Simulation summary

1. Dy5Ni2Sb (I4/mcm, no. 140): r2SCAN abs(C_Q) for Sb 3.88 MHz, highest-frequency Sb NQR line 1.17 MHz